r2SCAN, against HSE06's band edges predicts that Si<sub>P</sub> in ordered Ga<sub>0.25</sub>Al<sub>0.75</sub>P [P3m1] has a dopant acceptor level above the VBM of 0.72 eV and a deepest defect energy level (above the VBM or below the CBM, whichever is closer) of 0.72 eV.